Simulation summary

We ran PET-MAD-S 1.6 (machine-learned potential) on HfC (P63/mmc) and found that its volume of the conventional unit cell (Z = 2) is 52.94 Å³.